According to PET-OMAD-S (machine-learned potential), In3BP4 (P-43m) has a volume of the unit cell of 169.3 Å³ and a number of formula units Z of 1.
At the r2SCAN meta-GGA level, Ti3Cr3SbAs2 (P-62m) shows a volume of the unit cell of 146.6 Å³ and a number of formula units Z of 1.
According to PBE+D3(BJ), trigonal MoReS₄ (P3̄m1) has a volume of the unit cell (12 atoms) of 203.6 Å³.
At the vdW-DF3-opt2 level, orthorhombic Sc₂Ru₃Al (Cmmm) shows a volume of the unit cell of 182.1 Å³ and a number of atoms in the cell of 12.